When O5 Si1 Tm2 (C2/c) is calculated with HSE06 (remark: 4f moments left out), the net magnetic moment is 0.00 μB/atom.